Simulation summary

formula & space group & case & functional & remark & result \\
\hline
molybdenum sulfide selenide (MoSeS) & P$\bar{6}$m2 & V$_\text{S}$ defect & HSE06 & - & (-/0) acceptor level above the valence band 0.63 eV; (-/0) acceptor level below the conduction band 0.36 eV \\
m-hafnium oxide & - & (Sn$_\text{Hf}$ + Sn$_\text{Hf}$) complex & HSE06 & some electrons of Sn_Hf–Sn_Hf(-4) may be the host's own; the host may rearrange around Sn_Hf–Sn_Hf(-4) & (4-/2-) transition level above the valence band 4.91 eV; (4-/2-) transition level below the conduction band 0.78 eV \\